{"compound": "CsRbWS4", "space_group": "P2_1/m", "system": "for T = 300 K", "method": "r²SCAN+rVV10", "cubic force at classical thermal amplitudes (% of harmonic)": 18, "Γ_4ph as a percentage of Γ_total for heat-carrying phonons": 17, "coherence contribution to lattice thermal conductivity in percent": 21}
{"compound": "Nd2MoO4(SeO3)2", "space_group": "P-1", "system": "for T = 600 K", "method": "r2SCAN", "cubic force at classical thermal amplitudes (% of harmonic)": 21, "Γ_4ph as a percentage of Γ_total for heat-carrying phonons": 17, "coherence contribution to lattice thermal conductivity in percent": 30}
{"compound": "Cr2SnTeO8", "space_group": "Cmmm", "system": "for T = 300 K", "method": "r²SCAN+U", "cubic force at classical thermal amplitudes (% of harmonic)": 13, "Γ_4ph as a percentage of Γ_total for heat-carrying phonons": 4, "coherence contribution to lattice thermal conductivity in percent": 1}
{"compound": "Mn5Ge2", "space_group": "Ibam", "system": "for T = 600 K", "method": "r2SCAN", "cubic force at classical thermal amplitudes (% of harmonic)": 26, "Γ_4ph as a percentage of Γ_total for heat-carrying phonons": 11, "coherence contribution to lattice thermal conductivity in percent": 24}
{"compound": "AgCrTiS4", "space_group": "I212121", "system": "at 300 K", "method": "r2SCAN", "cubic force at classical thermal amplitudes (% of harmonic)": 19, "Γ_4ph as a percentage of Γ_total for heat-carrying phonons": 13, "coherence contribution to lattice thermal conductivity in percent": 13}
{"compound": "CaLa2B10O19 (lanthanum calcium borate)", "space_group": "C2", "system": "for T = 600 K", "method": "r2SCAN", "cubic force at classical thermal amplitudes (% of harmonic)": 16, "Γ_4ph as a percentage of Γ_total for heat-carrying phonons": 14, "coherence contribution to lattice thermal conductivity in percent": 28}
{"compound": "SrTiSi2O7", "space_group": "Cmcm", "system": "for T = 300 K", "method": "r2SCAN", "cubic force at classical thermal amplitudes (% of harmonic)": 14, "Γ_4ph as a percentage of Γ_total for heat-carrying phonons": 17, "coherence contribution to lattice thermal conductivity in percent": 13}
{"compound": "MnAuO3", "space_group": "P2_1/m", "system": "for T = 300 K", "method": "r²SCAN+U", "cubic force at classical thermal amplitudes (% of harmonic)": 14, "Γ_4ph as a percentage of Γ_total for heat-carrying phonons": 5, "coherence contribution to lattice thermal conductivity in percent": 1}
{"compound": "rhombohedral perovskite BiAlO3", "system": "for T = 300 K", "method": "r2SCAN", "cubic force at classical thermal amplitudes (% of harmonic)": 13, "Γ_4ph as a percentage of Γ_total for heat-carrying phonons": 15, "coherence contribution to lattice thermal conductivity in percent": 12}
{"compound": "orthorhombic perovskite TbRhO3", "system": "for T = 600 K", "method": "r2SCAN", "cubic force at classical thermal amplitudes (% of harmonic)": 22, "Γ_4ph as a percentage of Γ_total for heat-carrying phonons": 29, "coherence contribution to lattice thermal conductivity in percent": 18}
{"compound": "Co2MnAl", "space_group": "Fm-3m", "system": "at 600 K", "method": "r2SCAN", "cubic force at classical thermal amplitudes (% of harmonic)": 17, "Γ_4ph as a percentage of Γ_total for heat-carrying phonons": 11, "coherence contribution to lattice thermal conductivity in percent": 2}
{"compound": "Sr2MgBi2", "space_group": "Cmc21", "system": "at 300 K", "method": "r²SCAN+rVV10", "cubic force at classical thermal amplitudes (% of harmonic)": 19, "Γ_4ph as a percentage of Γ_total for heat-carrying phonons": 9, "coherence contribution to lattice thermal conductivity in percent": 5}